cubic BAs (F-43m) by diffusion Monte Carlo on cohesion (with LDA's fixed nodes, against r2SCAN+rVV10) -> change in cohesive energy on going from DFT to diffusion QMC -0.16 eV per atom